DFT results

We ran DFT (r2SCAN) on Ti2Ni2Zn3 (R-3m) and found that its states at the Fermi level per eV per atom of its element (Ti 3d) is 0.72, its states at the Fermi level per eV per atom of its element (Ni 3d) is 0.16 and its states at the Fermi level per eV per atom of its element (Zn 3d) is 0.011.